With DFT (r2SCAN), we obtain for CaScC (No. 160) a unit-cell volume (hexagonal axes) of 200.3 Å³, a number of atoms in the cell of 9 and a volume per atom of 22.26 Å³.
With r2SCAN+D3(BJ), we obtain for Cd$_{6}$HfO$_{8}$ (No. 225) a unit cell volume (60 atoms) of 817.9 Å³ and a volume per atom of 13.63 Å³.